{"formula": "a-Si40N40O20", "case": "F(i), site-to-site average", "xc": "HSE06 hybrid DFT", "remark": "this method missed its lab check in oxides; a learned potential made the glass; only 1 of 6 sites gave a value", "vertical level above valence band (charge 0 to -1) [eV]": 2.03, "vertical level below conduction band (charge 0 to -1) [eV]": 2.59}